With r2SCAN+rVV10, we obtain for hafnium gallium zirconium oxide glass (Ga/(Hf+Ga+Zr) = 0.27, Zr/(Hf+Ga+Zr) = 0.06) (remark: a learned potential made the glass; this method failed its lab check; its conductivities tend to be low) a κ_AF(100 K) of 0.409 W m-1 K-1, a κ_AF(150 K) of 0.564 W m-1 K-1, a κ_AF(200 K) of 0.683 W m-1 K-1, a κ_AF(250 K) of 0.769 W m-1 K-1, a κ_AF(400 K) of 0.911 W m-1 K-1 and a κ_AF(500 K) of 0.955 W m-1 K-1.
With r2SCAN+rVV10, we obtain for lanthanum germanium titanium tantalum oxide glass (Ge/(La+Ge+Ti+Ta) = 0.27, Ti/(La+Ge+Ti+Ta) = 0.27, Ta/(La+Ge+Ti+Ta) = 0.15) (remark: a learned potential made the glass; this method failed its lab check; its conductivities tend to be low) a κ_AF(600 K) of 0.831 W m-1 K-1.
With r2SCAN+rVV10, we obtain for zinc aluminum indium silicon oxide glass (Al/(Zn+Al+In+Si) = 0.26, In/(Zn+Al+In+Si) = 0.13, Si/(Zn+Al+In+Si) = 0.06) (remark: a learned potential made the glass; this method failed its lab check; its conductivities tend to be low) a κ_AF(100 K) of 0.410 W m-1 K-1, a κ_AF(150 K) of 0.540 W m-1 K-1, a κ_AF(200 K) of 0.630 W m-1 K-1, a κ_AF(250 K) of 0.693 W m-1 K-1, a κ_AF(400 K) of 0.793 W m-1 K-1 and a κ_AF(500 K) of 0.824 W m-1 K-1.
With r2SCAN+rVV10, we obtain for silicon phosphorus oxide glass (P/(Si+P) = 0.29) (remark: a learned potential made the glass; this method failed its lab check; its conductivities tend to be low) a κ_AF(100 K) of 0.384 W m-1 K-1, a κ_AF(150 K) of 0.535 W m-1 K-1, a κ_AF(200 K) of 0.643 W m-1 K-1, a κ_AF(250 K) of 0.722 W m-1 K-1, a κ_AF(400 K) of 0.868 W m-1 K-1 and a κ_AF(500 K) of 0.923 W m-1 K-1.
Calculations on S-As-Se glass (9 at.% As and 6 at.% Se, balance S) with r2SCAN+rVV10 (remark: a learned potential made the glass; this method failed its lab check; its conductivities tend to be low) yield a κ_AF(100 K) of 0.140 W m-1 K-1, a κ_AF(150 K) of 0.148 W m-1 K-1, a κ_AF(200 K) of 0.152 W m-1 K-1, a κ_AF(250 K) of 0.154 W m-1 K-1, a κ_AF(400 K) of 0.157 W m-1 K-1 and a κ_AF(500 K) of 0.157 W m-1 K-1.
Calculations on silicon phosphorus oxide glass (P/(Si+P) = 0.3) with r2SCAN+rVV10 (remark: a learned potential made the glass; this method failed its lab check; its conductivities tend to be low) yield a κ_AF(600 K) of 1.01 W m-1 K-1.
With r2SCAN+rVV10, we obtain for S-Te-Ge-Sb glass (27 at.% Te, 20 at.% Ge and 5 at.% Sb, balance S) (remark: a learned potential made the glass; this method failed its lab check; its conductivities tend to be low) a κ_AF(100 K) of 0.122 W m-1 K-1, a κ_AF(150 K) of 0.131 W m-1 K-1, a κ_AF(200 K) of 0.136 W m-1 K-1, a κ_AF(250 K) of 0.139 W m-1 K-1, a κ_AF(400 K) of 0.142 W m-1 K-1 and a κ_AF(500 K) of 0.143 W m-1 K-1.
Calculations on amorphous Sn31Zn30Mg24Ga15 oxide with r2SCAN+rVV10 (remark: a learned potential made the glass; this method failed its lab check; its conductivities tend to be low) yield a κ_AF(600 K) of 0.964 W m-1 K-1.
Calculations on S-Ge-Sb glass (25 at.% Ge and 18 at.% Sb, balance S) with r2SCAN+rVV10 (remark: a learned potential made the glass; this method failed its lab check; its conductivities tend to be low) yield a κ_AF(100 K) of 0.156 W m-1 K-1, a κ_AF(150 K) of 0.172 W m-1 K-1, a κ_AF(200 K) of 0.180 W m-1 K-1, a κ_AF(250 K) of 0.185 W m-1 K-1, a κ_AF(400 K) of 0.190 W m-1 K-1 and a κ_AF(500 K) of 0.192 W m-1 K-1.
With r2SCAN+rVV10, we obtain for silicon magnesium oxide glass (Mg/(Si+Mg) = 0.42) (remark: a learned potential made the glass; this method failed its lab check; its conductivities tend to be low) a κ_AF(600 K) of 1.26 W m-1 K-1.
Calculations on amorphous Pb45Nb27Hf20Bi8 oxide with r2SCAN+rVV10 (remark: a learned potential made the glass; this method failed its lab check; its conductivities tend to be low) yield a κ_AF(100 K) of 0.275 W m-1 K-1, a κ_AF(150 K) of 0.364 W m-1 K-1, a κ_AF(200 K) of 0.431 W m-1 K-1, a κ_AF(250 K) of 0.480 W m-1 K-1, a κ_AF(400 K) of 0.557 W m-1 K-1 and a κ_AF(500 K) of 0.581 W m-1 K-1.
With r2SCAN+rVV10, we obtain for aluminum hafnium oxide glass (Hf/(Al+Hf) = 0.26) (remark: a learned potential made the glass; this method failed its lab check; its conductivities tend to be low) a κ_AF(600 K) of 1.36 W m-1 K-1.